{"formula": "trigonal In1 Na1 S2", "sg": "P3m1", "xc": "PET-MAD-S 1.6 (machine-learned potential)", "cell volume (4 atoms) [Å³]": 92.87, "volume per atom [Å³]": 23.22}
{"formula": "YSi2", "sg": "P6/mmm", "xc": "r2SCAN", "volume of the unit cell [Å³]": 57.43, "number of atoms in the cell": 3}
{"formula": "thortveitite (Sc2Si2O7)", "xc": "PBE", "conventional cell volume [Å³]": 259.4, "number of formula units Z": 2, "volume per atom [Å³]": 11.79}
{"formula": "monoclinic Ga1 Li1 O2", "sg": "Cm", "xc": "r2SCAN", "unit cell volume (Z = 18) [Å³]": 766.1}
{"formula": "monoclinic B2 O4 Zn1", "sg": "Pc", "xc": "r2SCAN", "cell volume (Z = 2) [Å³]": 117.2}
{"formula": "orthorhombic O6 Si2 Ti1", "sg": "C222", "xc": "r2SCAN", "volume of the unit cell [Å³]": 281.0, "number of formula units Z": 2}
{"formula": "Y4CS", "sg": "P2/m", "xc": "r2SCAN", "cell volume V (6 atoms) [Å³]": 148.9}
{"formula": "Ru3SiO8", "sg": "Immm", "xc": "PBEsol", "volume of the conventional unit cell [Å³]": 233.2, "number of atoms in the cell": 24}
{"formula": "cubic Al3 As4 Mn1", "sg": "P-43m", "xc": "r2SCAN", "cell volume V [Å³]": 184.7, "number of formula units Z": 1}
{"formula": "cubic Cd1 Na2 Si1", "sg": "F-43m", "xc": "PBE+SOC", "unit-cell volume [Å³]": 338.4, "number of atoms in the cell": 16}
{"formula": "NiAl", "sg": "R-3m", "xc": "PBEsol", "unit cell volume (hexagonal axes) [Å³]": 73.39, "number of atoms in the cell": 6}
{"formula": "Ti2GeAsTe2", "sg": "P-4m2", "xc": "rVV10", "conventional cell volume (Z = 1) [Å³]": 134.6}
{"formula": "rhombohedral C1 Si1 Sn3", "sg": "R3m", "xc": "HSE06", "unit cell volume (hexagonal axes, Z = 6) [Å³]": 698.5}
{"formula": "tetragonal Cd1 Mn1 O1 S1", "sg": "P4/nmm", "xc": "CHGNet 0.3.0 (machine-learned potential)", "remark": "not the ground state", "unit cell volume (Z = 2) [Å³]": 150.7}
{"formula": "trigonal C1 Ge1 Pb1", "sg": "P3m1", "xc": "PBEsol", "unit cell volume [Å³]": 116.4, "number of atoms in the cell": 6}
{"formula": "rhombohedral Co1 Ni1 Ru2", "sg": "R-3m", "xc": "MACE-MPA-0 (machine-learned potential)", "conventional cell volume (hexagonal axes, 12 atoms) [Å³]": 151.0, "volume per atom [Å³]": 12.58}